First-principles data

Pd7Cu3 (C2/m) | r²SCAN | B0: 179 GPa
Cs2RbBAs2 (C2/c) | r2SCAN+rVV10 | B0: 17 GPa
Ca2In7Sn2 (C2/m) | r²SCAN | B0: 41 GPa
Al2W3O12 (Pbcn) | BEEF-vdW, Reuss's bound, as under hydrostatic pressure | B0: 56 GPa
Sr2Sb2O2Se3 (C2/m) | r²SCAN | B0: 42 GPa
Mg2PdAl (P6_3/mmc) | r²SCAN | B0: 81 GPa
Y5SiS5 (C2/m) | r²SCAN | B0: 74 GPa
Sc6As5S (C2/m) | r²SCAN | B0: 94 GPa
Ti4CoZn3 (P4/mmm) | r²SCAN | B0: 138 GPa
Sr3Au3Al2 (Cmcm) | r²SCAN | B0: 44 GPa
B2 ScAl (Pm-3m) | r²SCAN | B0: 82 GPa
TiSnTe6 (C2/m) | r2SCAN+rVV10 | B0: 24 GPa